- Tl₂PmTbSe₄ (thallium promethium terbium selenide) (space group P2/m): r2SCAN+rVV10 electron effective mass 0.80 electron masses
- HfGeSi₂O₈ (space group P3), +1.6% biaxial strain in the (0001) plane, other dimensions held: r2SCAN electron effective mass 0.62 electron masses
- Tl₂SnBr₆ (thallium tin bromide) (space group Fm3̄m): PBEsol electron effective mass 0.24 electron masses
- GaPSe₃S (space group P1): r2SCAN+rVV10 electron effective mass 0.73 electron masses